BaGeTeO6 [P-31c]
functional: DFT (r2SCAN)
specific heat capacity at constant volume c_V (T = 298 K): 0.379 kJ/(kg K)

ThAuSi [P-6m2], (0001) surface, ending in half a plane of Th over AuSi
functional: DFT (r2SCAN)
mean in-plane tensile surface stress: -0.3 N/m